First-principles data

MgPdF6 (R-3) by DD-r2SCANH with spin-orbit coupling => calculated band-gap energy 6.63 eV